Simulation summary

| Compound | Space group | Theory | Calculated bandgap energy [eV] |
|---|---|---|---|
| BiTiGeO6 | P-31c | DFT-HSE06 | 0.00 |